{"compound": "Li3CeAl6", "space_group": "P6/mmm", "method": "DFT (PBE)", "net moment [μB/formula unit]": 0.00}
{"compound": "Be11C4N2", "space_group": "R-3m", "method": "r2SCAN meta-GGA", "net moment [μB/formula unit]": 0.00}
{"compound": "Nb6Mo3O18(SeO3)4(SeO4)2", "space_group": "C2", "method": "HSE06+D3", "net moment [μB/formula unit]": 0.00}
{"compound": "Mn3Si", "space_group": "Pm-3n", "method": "DFT (PBEsol)", "remark": "other calculations of this phase find no net moment", "net moment [μB/formula unit]": 1.58}